Simulation summary

* Hg2CdTe2S (Cmc2_1), oxygen interstitial (O(i)): r²SCAN+rVV10 binding energy Eb of one inserted O atom 0.52 eV, volume occupied by a single inserted O atom 5.5 Å^3, change in total magnetization of the cell upon insertion of one O atom 0.00 μB